{"compound": "Al₂MnSe₂S₂", "space_group": "C2", "method": "r2SCAN and HSE06", "C44 [GPa]": 34.1, "C55 [GPa]": 16.2, "C66 [GPa]": 33.8, "C15 [GPa]": -2.5, "C25 [GPa]": -0.3, "C35 [GPa]": 2.1}
{"compound": "Be₂ZnS₃", "space_group": "Fdd2", "method": "r²SCAN", "C11 [GPa]": 174, "C12 [GPa]": 32.0, "C13 [GPa]": 65.1, "C22 [GPa]": 176, "C23 [GPa]": 64.8, "C33 [GPa]": 138}
{"compound": "SnBi₃Ag₃S₈", "space_group": "R3̄m", "method": "r²SCAN", "C11 [GPa]": 105, "C12 [GPa]": 44.7, "C13 [GPa]": 42.1, "C33 [GPa]": 74.2, "C44 [GPa]": 13.4, "C14 [GPa]": -0.1}
{"compound": "CoMo₂B₂", "space_group": "Immm", "method": "r²SCAN", "C44 [GPa]": 216, "C55 [GPa]": 236, "C66 [GPa]": 240}
{"compound": "Cs2ZnP2Se6", "space_group": "P-1", "method": "r2SCAN+rVV10", "C11 [GPa]": 30.2, "C12 [GPa]": 8.4, "C13 [GPa]": 7.4, "C22 [GPa]": 26.6, "C23 [GPa]": 14.8, "C33 [GPa]": 53.8}
{"compound": "AlInTe₃", "space_group": "Cc", "method": "r2SCAN+rVV10 and r2SCAN", "C44 [GPa]": 16.9, "C55 [GPa]": 11.3, "C66 [GPa]": 18.8, "C15 [GPa]": 5.2, "C25 [GPa]": -6.2, "C35 [GPa]": -4.3}
{"compound": "ordered Mg₀.₅Zn₀.₅Ag", "space_group": "Fm3̄m", "method": "r²SCAN", "C11 [GPa]": 99.6, "C12 [GPa]": 82.7, "C44 [GPa]": 58.0}
{"compound": "ZnMnSe2", "space_group": "R3m", "method": "r²SCAN", "C11 [GPa]": 89.3, "C12 [GPa]": 41.1, "C13 [GPa]": 39.8, "C33 [GPa]": 103, "C44 [GPa]": 17.7, "C14 [GPa]": -7.1}